Simulation summary

compound & space group & system & functional & remark & result \\
\hline
Cd2P3Cl & C2/c & holes & r2SCAN+SOC & - & thermoelectric power (TEP) at 600 K with doping of 1e+18 per cubic centimetre 589 μV/K; thermoelectric power (TEP) at 600 K with doping of 1e+19 per cubic centimetre 392 μV/K; thermoelectric power (TEP) at 600 K with doping of 1e+20 per cubic centimetre 209 μV/K; thermoelectric power (TEP) at 600 K with doping of 1e+21 per cubic centimetre 84 μV/K \\
NbIBrCl₂ & Immm & - & r2SCAN+rVV10 & - & calculated smallest valence-to-conduction band separation at the same k-point 1.23 eV; calculated band gap with SOC 1.16 eV \\
Mn₂CoCd & F4̄3m & - & DFT (PBEsol) & not the ground state & Fermi velocity averaged over the Fermi surface 1.456 10⁵ m/s; maximum spin magnetic moment on a single atom 3.253 μ_B \\
Hf₄PdAg & Cmmm & - & HSE06 hybrid DFT & - & frequency of the lowest Γ-point optical mode (negative values denote imaginary frequencies) 29.63 cm-1 \\